Simulation summary

Calculations on Pt2CoAl (P4/mmm) with MACE-MPA-0 (machine-learned potential) yield a volume of the conventional unit cell of 56.13 Å³ and a number of atoms in the cell of 4.

With HSE, we obtain for TlCu3SeS (C2/m) a unit cell volume (24 atoms) of 471.4 Å³.

Calculations on Al5 As2 N1 P2 (R3m) with GFN1-xTB (tight binding) yield a conventional cell volume (hexagonal axes, Z = 3) of 591.3 Å³.

With r2SCAN+rVV10, we obtain for Ba2 P2 S6 (P21/c) a cell volume V of 510.2 Å³, a number of atoms in the cell of 20 and a volume per atom of 25.51 Å³.

With PET-OMat-S (machine-learned potential), we obtain for B4 Hf1 Zr1 (P6/mmm) a unit cell volume of 60.72 Å³, a number of formula units Z of 1 and a volume per atom of 10.12 Å³.

With r²SCAN, we obtain for K1 N16 Si8 Ta4 (P-6m2) a unit-cell volume (29 atoms) of 364.0 Å³.

Calculations on Cd4 Hg2 S1 Se1 Te4 (C2) with GGA-PBEsol yield a unit cell volume of 760.3 Å³ and a number of atoms in the cell of 24.

Calculations on L21 Pd2TiIn with HSE yield a volume of the conventional unit cell of 262.9 Å³, a number of formula units Z of 4 and a volume per atom of 16.43 Å³.

With GGA-PBEsol, we obtain for Ag1 Mg3 Pt2 (P4/mmm) a volume of the conventional unit cell of 96.84 Å³ and a number of formula units Z of 1.

Calculations on F5 Nb2 O7 V2 (P1) with PBE+U yield a conventional cell volume (Z = 1) of 237.0 Å³.

Calculations on Al1 Pb1 Zn1 (P4mm) with SevenNet-0 (machine-learned potential) yield a cell volume V (3 atoms) of 68.85 Å³ and a volume per atom of 22.95 Å³.

With r2SCAN+rVV10, we obtain for RbOH·H2O (Cmc21) a conventional cell volume (Z = 4) of 275.3 Å³.